Within GGA-PBEsol, Sc4AlInSi4 (scandium aluminum indium silicide) [P4/m] is found to have a volume per atom of 18 Å³/atom. intermetallic NiCu3 [P4/mmm] was studied in r2SCAN+rVV10, where its density of states N(E) averaged over approximately EF ± 0.4 eV equals 0.706 states/eV per atom. Li2EuGeO4 [I-42m] was studied in r²SCAN, where its effective mass of conduction electrons within the a–b plane equals 0.62 m_e and its me* along c equals 0.63 m_e. Within rSCAN, CdSnAsSb [R3m] is found to have a formation enthalpy of -0.1 eV atom⁻¹. a trigonal MgBr2(0001)/rhombohedral KPrO2(0001) junction was studied in r2SCAN+rVV10, where its interfacial work of separation equals 0.169 J/m², its shortest interatomic distance across the interface equals 3.53 angstrom and its interface dipole barrier equals 0.280 eV. intermetallic Mg4RhAu2 [R-3m] was studied in r²SCAN, where its interband part of Im ε(ω) at a photon energy of 0.5 eV equals 44, its interband part of Im ε(ω) at a photon energy of 0.75 eV equals 42, its interband part of Im ε(ω) at a photon energy of 1 eV equals 28, its interband part of Im ε(ω) at a photon energy of 1.25 eV equals 23, its interband part of Im ε(ω) at a photon energy of 1.5 eV equals 25 and its interband part of Im ε(ω) at a photon energy of 2 eV equals 18. Within r²SCAN, Co2NiGa3 [P4/mmm] is found to have a log-log slope of magnetic moment versus volume of 2.12 and a modulus of hydrostatic compression of 177 GPa. Within r²SCAN, intermetallic Ta2CoAu [P4mm] is found to have a 5d-projected local density of states at the Fermi level per eV per tantalum atom of 0.42, a 3d-projected local density of states at the Fermi level per eV per cobalt atom of 0.30 and a 5d-projected local density of states at the Fermi level per eV per gold atom of 0.061.